r²SCAN run on HfPd6Y (space group Fm-3m, cubic) finished: density = 11.48 g cm⁻³, energy relative to competing phases = 1 meV atom⁻¹, cohesive energy per atom = 5.28 eV per atom, Fermi-level density of states = 0.14 per eV per atom